Computed values

DFT (PBEsol) run on monoclinic Bi₈PdRh₃ (C2/m) finished: cell volume V (Z = 2) = 567.5 Å³, volume per atom = 23.64 Å³
r²SCAN+rVV10 run on cubic Cs₂LiPrBr₆ (Fm-3m) finished: cell volume = 1389 Å³, number of atoms in the cell = 40
PET-OMAD-S (machine-learned potential) run on NaLiTa2S4 (P-3m1) finished: unit cell volume = 130.6 Å³, number of atoms in the cell = 8, volume per atom = 16.33 Å³
rev-vdW-DF2 run on tetragonal Ni₄GeSi (P4/mmm) finished: volume of the unit cell = 77.24 Å³, number of formula units Z = 1, volume per atom = 12.87 Å³
revPBE0+SOC run on tetragonal CsNaCdSnS₄ (I-4) finished: unit cell volume = 483.9 Å³, number of formula units Z = 2
PET-MAD-S 1.6+D3(BJ) (machine-learned potential) run on monoclinic C₂₀H₁₈ (C2) finished: cell volume (76 atoms) = 666.8 Å³
PBE+D3(BJ) run on monoclinic HgBiO₂ (P2₁/m) finished: unit cell volume (Z = 2) = 144.7 Å³, volume per atom = 18.08 Å³
PBE+rVV10L run on 2H-SnS2 (P-3m1) finished: unit cell volume (3 atoms) = 70.95 Å³
rev-vdW-DF2 run on trigonal WV₃S₄Se₂Te₂ (P3m1) finished: volume of the conventional unit cell = 473.2 Å³, number of formula units Z = 2
DFT (r2SCAN) run on Ca7LaNi4Co4N8 (Pmm2) finished: cell volume V = 361.9 Å³, number of formula units Z = 1
DFT (LDA) run on trigonal ordered Ge₀.₈₇₅Sn₀.₁₂₅ (P3m1) finished: unit cell volume (8 atoms) = 188.6 Å³
HISS run on tetragonal LaAu₄Pb₃ (P4/mmm) finished: unit cell volume = 205.2 Å³, number of atoms in the cell = 8
r²SCAN+SOC run on trigonal Ca₂RuZn₆ (P-3m1) finished: unit cell volume (Z = 1) = 161.3 Å³
DFT (r2SCAN) run on Ta3Mn2Ag (P4/mmm) finished: unit cell volume (Z = 1) = 92.06 Å³
PBEsol+D3(BJ)-ATM run on LiRh2In (Fm-3m) finished: cell volume V (Z = 4) = 225.7 Å³
r²SCAN+rVV10 run on trigonal InGaThCl₆ (P-31c) finished: unit cell volume (Z = 2) = 595.1 Å³, volume per atom = 33.06 Å³
MACE-MPA-0 (machine-learned potential) run on monoclinic TaNb₂AsO₁₀ (Pm) finished: unit-cell volume (14 atoms) = 195.5 Å³
r²SCANh run on monoclinic TiGe₂₃N₃₂ (C2/m) finished: unit cell volume = 1101 Å³, number of atoms in the cell = 112
DFT (r2SCAN) run on hexagonal ZrTa₂AlC₂ (P6₃/mmc) finished: cell volume = 166.9 Å³, number of formula units Z = 2, volume per atom = 13.91 Å³
DFT (r2SCAN) run on L21 Ni₂MnGe finished: volume of the unit cell = 191.8 Å³, number of formula units Z = 4
DFT (r2SCAN) run on rhombohedral Ta₆C₃N (R3) finished: conventional cell volume (hexagonal axes, 30 atoms) = 379.5 Å³, volume per atom = 12.65 Å³
DFT (LDA) run on cubic Tl₃TaS₄ (I-43m) finished: unit cell volume (Z = 2) = 419.7 Å³
rev-vdW-DF2 run on SnBiAsTe (P21/m) finished: cell volume V = 234.2 Å³, number of atoms in the cell = 8
rigid-ion Morse (force field) run on monoclinic Al₄GeO₈ (C2/m) finished: unit cell volume (Z = 2) = 248.9 Å³